WCuSi (C2/m) | PET-MAD, harmonic, on a structure that the potential relaxed and DFT didn't | ratio of the lowest phonon gap's upper edge to its lower (1 if there is no gap) by a learned potential 1.03 | zero-point energy by a learned potential 39.1 meV per atom | vibrational entropy at 298 K by a learned potential 84.9 J/(mol K)
Zr₂AsN₂ (P3̄m1) | a learned potential, harmonic, on a structure that the potential relaxed and DFT didn't | ratio of the lowest phonon gap's upper edge to its lower (1 if there is no gap) by a learned potential 1.38 | zero-point energy by a learned potential 59.6 meV per atom | vibrational entropy at 298 K by a learned potential 118.5 J/(mol K)